Calculated properties

Crystal; Symmetry; System; Theory; Remark; Surface energy [J/m^2]
TiCu₂; P6₃/mmc; (101̄0) surface plane, 8.3 Å film; HSE12; doubtful: it includes the strain energy of another functional's geometry; 1.64
CdGaPS; R3m; (011̄8) surface plane; DFT (r2SCAN); -; 0.64
La₄YSe₅; I4/m; (001) surface plane, 11.9 Å film; DFT (r2SCAN); -; 0.54
Nd₃IrSi₂; Pnma; (102) surface plane; DFT (r2SCAN); -; 1.05
Rb4CuSi2O7; P-1; (01-1) surface, ending in O over Rb; DFT (r2SCAN); -; 0.29
double perovskite Sr₂LuBiO₆; -; (111) surface plane; r²SCAN+rVV10; -; 1.45
LiBi₂OsO₆; R3; (202̄5) surface plane; DFT (r2SCAN); -; 0.70
Ba₂AcAlO₅; I4/mcm; (101) surface plane; DFT (r2SCAN); -; 0.63
RbCuBr2; C2/c; (021) surface; r²SCAN+rVV10; -; 0.26
cesium tetrathioantimonate; Pnma; (011) surface plane; r²SCAN+rVV10; -; 0.26
TlAgCdTe₂; Pnma; (010) surface plane; r²SCAN+rVV10; -; 0.40
NaCa₃AlAs₂Se₂; P2₁/c; (203̄) surface plane; r²SCAN+rVV10; -; 0.55
GaAlS₂Se; Cm; (010) surface plane, 7.5 Å film; DFT-PBEsol; -; 0.38
Mg₃ZnAl; C2/m; (110) surface plane, 16.7 Å film; DFT-PBEsol; -; 0.76
Ni3AgSn2Sb; Cm; (010) surface, 4.1 Å film; MACE-MPA-0 (machine-learned potential); -; 0.78
TiV₂; I4/mmm; (103) surface plane; DFT (r2SCAN); -; 2.18
LuCuO₃; Pnma; (201) surface plane; r²SCAN+U+rVV10; -; 1.58
SrPb₂F₆; Immm; (001) surface plane, 12.4 Å film; rev-vdW-DF2; doubtful: it includes the strain energy of another functional's geometry; 0.39
CoPd₅; Cmmm; (100) surface plane, 7.6 Å film; PET-OMat-S (machine-learned potential); -; 1.59
CsLiCd3O4; Cm; (10-1) surface; DFT (r2SCAN); -; 0.57
Ta2CN; I41/amd; (100) surface; DFT (r2SCAN); -; 1.43
ZrSbH; P6̄m2; (202̄1) surface plane; DFT (r2SCAN); -; 1.22
antiperovskite Sr₃PbO; Pm3̄m; (100) surface plane; DFT (r2SCAN); -; 0.83
sodium trithiophosphate; Cmc2₁; (010) surface plane, outermost layer Na₂S, subsurface NaS₂; DFT (r2SCAN); -; 0.17
ordered Mg₀.₅Hg₀.₂₅Cd₀.₂₅S; Pmn2₁; (110) surface plane; DFT (r2SCAN); -; 0.45
Sb3AsTe3; R-3m; (0001) surface; r²SCAN+rVV10; -; 0.17
1T-tantalum carbosulfide; -; (0001) surface plane, outermost layer S, subsurface Ta; r²SCAN+rVV10; -; 0.21
CrNiB₃; Cmcm; (110) surface plane, outermost layer half a plane of Cr, subsurface half a plane of Cr and Ni; DFT (r2SCAN); -; 2.74
ZrWGe; Pnma; (001) surface, 12.4 Å film; HSEsol+SOC; doubtful: it includes the strain energy of another functional's geometry; 2.65
Ba₄YSbO₈; Cmmm; (111) surface plane, outermost layer O, subsurface 2 Ba; DFT (r2SCAN); -; 0.97
Zr2Ni4InGa; P-3m1; (10-10) surface, 10.8 Å film; DFT-PBEsol; -; 2.33
Fe₃Pt₄Ni₂; C2/m; (100) surface plane, 3.9 Å film; r²SCAN+rVV10; doubtful: it includes the strain energy of another functional's geometry; 2.39